Cmc21 SrBi2Ta2O9(100) on F-43m GaAs(100) by r2SCAN+rVV10 => shortest nearest-neighbour distance across the interface 1.89 Å, interface dipole 0.266 eV
CaLuRh2 (Cmmm) by PET-OMAD-S (machine-learned potential) => highest Γ-point phonon frequency of the simulation cell 228.1 1/cm